Crystal	Symmetry	Case	Method	Magnetic ions' share of the states at the poorer edge of the gap by DMFT, taken as 0 if there is no gap or a wide band sets it [%]
monoclinic MoLa₂LiO₆	P2₁/c	double counting: following, kelvin: 600	PBEsol+DMFT at 600 K	0.00
tetragonal NiLaN	P4₂/mmc	-	PBEsol+DMFT at 600 K with a fixed double counting	0.00
cubic Nb₂La₂O₇	Fd3̄m	double counting: following, bands: pbesol, kelvin: 600	PBEsol+DMFT at 600 K	0.00
NiPd2Zn	I4/mmm	double counting: fixed, kelvin: 600	PBEsol+DMFT at 600 K with a fixed double counting	0.00